crystal & space group & theory & wire grid polarizer contrast ratio at 365 nm [dB] & wire-grid polarizer transmittance at 365 nm [%] \\
\hline
monoclinic HfVO$_4$ & P2/c & Meep, on r2SCAN+U with the gap of HSE06 & 0.6 & 95 \\
tetragonal Sc$_4$CoRu & I422 & Meep, on r2SCAN & 30.3 & 66 \\
rhombohedral Ti$_3$N$_2$ & R$\bar{3}$c & Meep, on r2SCAN & 24.6 & 65 \\
Ca2LaRuO6 & Pc & Meep, on r2SCAN with the gap of HSE06 & 3.5 & 88 \\